Simulation summary

DFT-r2SCAN predicts that a (0001)-oriented NiNb<sub>3</sub>Se<sub>6</sub> surface [P6<sub>3</sub>22, hexagonal] (top layer half a plane of Ni, then 3 Se) has a Δz of surface Ni (positive away from the slab center) of -0.54 Å.